First-principles data

crystal	method	remark	P [GPa]
glassy Si0.91H0.09 (density 2.364 g/cm³)	r²SCAN+rVV10	a learned potential made the glass	3.6
glassy Si0.83N0.1H0.07 (density 2.191 g/cm³)	r²SCAN+rVV10	a learned potential made the glass	-2.9
glassy Si0.72N0.05H0.23 (density 2.195 g/cm³)	r²SCAN+rVV10	a learned potential made the glass	2.8
amorphous Si84H8N8 at 2.337 g/cm³	r²SCAN+rVV10	a learned potential made the glass	0.5
glassy B0.38C0.31N0.2H0.11 (density 3.148 g/cm³)	r²SCAN+rVV10	a learned potential made the glass; the glass is under strong stress	37.9